AgCaBa2 (space group P4mm); r2SCAN meta-GGA; E_above_hull 38 meV atom⁻¹; cohesive energy (E_coh) 2.38 eV atom⁻¹; DOS at the Fermi level 0.50 per eV per atom; bare Sommerfeld coefficient 4.76 mJ/(mol K²); volumetric mass density 4.06 g cm⁻³
Al4Ga3Ag2 (space group C2/m); r2SCAN meta-GGA; E_above_hull 83 meV atom⁻¹; cohesive energy (E_coh) 3.12 eV atom⁻¹; DOS at the Fermi level 0.33 per eV per atom; bare Sommerfeld coefficient 6.93 mJ/(mol K²); volumetric mass density 5.91 g cm⁻³
AlAuCuZr (space group P6_3mc); r2SCAN meta-GGA; E_above_hull 23 meV atom⁻¹; cohesive energy (E_coh) 4.66 eV atom⁻¹; DOS at the Fermi level 0.45 per eV per atom; bare Sommerfeld coefficient 4.28 mJ/(mol K²); volumetric mass density 9.30 g cm⁻³; formation enthalpy with spin-orbit coupling -0.537 eV atom⁻¹
TaCoNiIr (space group Pmmm); r2SCAN meta-GGA; E_above_hull 4 meV atom⁻¹; cohesive energy (E_coh) 6.52 eV atom⁻¹; DOS at the Fermi level 0.29 per eV per atom; bare Sommerfeld coefficient 2.72 mJ/(mol K²); volumetric mass density 15.64 g cm⁻³; formation enthalpy with spin-orbit coupling -0.413 eV atom⁻¹
Ce3ThPu2P6 (space group C2/m); r2SCAN meta-GGA; E_above_hull 9 meV atom⁻¹; cohesive energy (E_coh) 5.41 eV atom⁻¹; DOS at the Fermi level 0.65 per eV per atom; bare Sommerfeld coefficient 18.5 mJ/(mol K²); volumetric mass density 7.24 g cm⁻³; formation enthalpy with spin-orbit coupling -1.685 eV atom⁻¹
AuAgCuMg3Y3 (space group P-6); r2SCAN meta-GGA; E_above_hull 0.0 meV atom⁻¹; cohesive energy (E_coh) 3.49 eV atom⁻¹; DOS at the Fermi level 0.72 per eV per atom; bare Sommerfeld coefficient 15.21 mJ/(mol K²); volumetric mass density 5.80 g cm⁻³; formation enthalpy with spin-orbit coupling -0.428 eV atom⁻¹
RhNi8S8 (space group Fm-3m); r2SCAN meta-GGA; E_above_hull 0.0 meV atom⁻¹; cohesive energy (E_coh) 4.39 eV atom⁻¹; DOS at the Fermi level 0.74 per eV per atom; bare Sommerfeld coefficient 29.8 mJ/(mol K²); volumetric mass density 5.51 g cm⁻³
BiGeTe3 (space group P2_1/m); r²SCAN+rVV10; E_above_hull 84 meV atom⁻¹; cohesive energy (E_coh) 2.93 eV atom⁻¹; DOS at the Fermi level 0.32 per eV per atom; bare Sommerfeld coefficient 3.75 mJ/(mol K²); volumetric mass density 6.98 g cm⁻³; formation enthalpy with spin-orbit coupling -0.067 eV atom⁻¹
CoCu2LaBa2O7 (space group Pmmm); r2SCAN meta-GGA; E_above_hull 26 meV atom⁻¹; cohesive energy (E_coh) 5.23 eV atom⁻¹; DOS at the Fermi level 0.17 per eV per atom; bare Sommerfeld coefficient 5.3 mJ/(mol K²); volumetric mass density 6.54 g cm⁻³
WTi (space group Pmmn); r2SCAN meta-GGA; E_above_hull 52 meV atom⁻¹; cohesive energy (E_coh) 6.33 eV atom⁻¹; DOS at the Fermi level 0.98 per eV per atom; bare Sommerfeld coefficient 4.62 mJ/(mol K²); volumetric mass density 11.83 g cm⁻³; formation enthalpy with spin-orbit coupling 0.011 eV atom⁻¹
Zn2Pd8P (space group P4/mmm); r2SCAN meta-GGA; E_above_hull 26 meV atom⁻¹; cohesive energy (E_coh) 3.99 eV atom⁻¹; DOS at the Fermi level 0.57 per eV per atom; bare Sommerfeld coefficient 14.9 mJ/(mol K²); volumetric mass density 10.43 g cm⁻³
Ir3RhY2 (space group R-3m); r2SCAN meta-GGA; E_above_hull 0.0 meV atom⁻¹; cohesive energy (E_coh) 6.70 eV atom⁻¹; DOS at the Fermi level 0.52 per eV per atom; bare Sommerfeld coefficient 7.32 mJ/(mol K²); volumetric mass density 13.35 g cm⁻³; formation enthalpy with spin-orbit coupling -0.861 eV atom⁻¹
CrNiTeO6 (space group P-31c); r²SCAN+U; E_above_hull 78 meV atom⁻¹; DOS at the Fermi level 0.04 per eV per atom; bare Sommerfeld coefficient 0.81 mJ/(mol K²); volumetric mass density 5.82 g cm⁻³; formation enthalpy with spin-orbit coupling -1.439 eV atom⁻¹
SnInCu6 (space group Pmm2); r2SCAN meta-GGA; E_above_hull 26 meV atom⁻¹; cohesive energy (E_coh) 3.62 eV atom⁻¹; DOS at the Fermi level 0.27 per eV per atom; bare Sommerfeld coefficient 5.12 mJ/(mol K²); volumetric mass density 9.17 g cm⁻³; formation enthalpy with spin-orbit coupling 0.010 eV atom⁻¹
LaGa6Al (space group P4/mmm); r2SCAN meta-GGA; E_above_hull 22 meV atom⁻¹; cohesive energy (E_coh) 3.41 eV atom⁻¹; DOS at the Fermi level 0.35 per eV per atom; bare Sommerfeld coefficient 6.56 mJ/(mol K²); volumetric mass density 6.07 g cm⁻³
Au6AgMn (space group Amm2); r2SCAN meta-GGA; E_above_hull 59 meV atom⁻¹; cohesive energy (E_coh) 3.42 eV atom⁻¹; DOS at the Fermi level 0.34 per eV per atom; bare Sommerfeld coefficient 6.32 mJ/(mol K²); volumetric mass density 16.11 g cm⁻³; formation enthalpy with spin-orbit coupling -0.095 eV atom⁻¹
In5ScSr4 (space group P4/mmm); r2SCAN meta-GGA; E_above_hull 46 meV atom⁻¹; cohesive energy (E_coh) 2.84 eV atom⁻¹; DOS at the Fermi level 0.52 per eV per atom; bare Sommerfeld coefficient 12.3 mJ/(mol K²); volumetric mass density 5.23 g cm⁻³
Al13Mo2 (space group P-1); r2SCAN meta-GGA; E_above_hull 118 meV atom⁻¹; cohesive energy (E_coh) 3.96 eV atom⁻¹; DOS at the Fermi level 0.24 per eV per atom; bare Sommerfeld coefficient 8.4 mJ/(mol K²); volumetric mass density 3.77 g cm⁻³
Nb2Ti2SrO6 (space group P4/mmm); r²SCAN+U; E_above_hull 51 meV atom⁻¹; DOS at the Fermi level 0.15 per eV per atom; bare Sommerfeld coefficient 3.8 mJ/(mol K²); volumetric mass density 5.74 g cm⁻³
MnPt2Te6 (space group C2/m); r²SCAN+rVV10; E_above_hull 35 meV atom⁻¹; cohesive energy (E_coh) 3.80 eV atom⁻¹; DOS at the Fermi level 0.28 per eV per atom; bare Sommerfeld coefficient 5.94 mJ/(mol K²); volumetric mass density 8.23 g cm⁻³; formation enthalpy with spin-orbit coupling -0.374 eV atom⁻¹
VO2Te (space group C2/m); r²SCAN+U+rVV10; E_above_hull 303 meV atom⁻¹; DOS at the Fermi level 0.30 per eV per atom; bare Sommerfeld coefficient 2.80 mJ/(mol K²); volumetric mass density 5.45 g cm⁻³; formation enthalpy with spin-orbit coupling -1.556 eV atom⁻¹
La6Sb2Te3S (space group C2/m); r²SCAN+rVV10; E_above_hull 27 meV atom⁻¹; cohesive energy (E_coh) 5.31 eV atom⁻¹; DOS at the Fermi level 0.36 per eV per atom; bare Sommerfeld coefficient 10.3 mJ/(mol K²); volumetric mass density 6.31 g cm⁻³; formation enthalpy with spin-orbit coupling -1.842 eV atom⁻¹
Al2Ni9Mn (space group P4/mmm); r2SCAN meta-GGA; E_above_hull 8 meV atom⁻¹; cohesive energy (E_coh) 4.70 eV atom⁻¹; DOS at the Fermi level 0.56 per eV per atom; bare Sommerfeld coefficient 15.8 mJ/(mol K²); volumetric mass density 7.99 g cm⁻³
Zn3Pr2Ge6 (space group Cmcm); r2SCAN meta-GGA; E_above_hull 4 meV atom⁻¹; DOS at the Fermi level 0.20 per eV per atom; bare Sommerfeld coefficient 5.3 mJ/(mol K²); volumetric mass density 6.92 g cm⁻³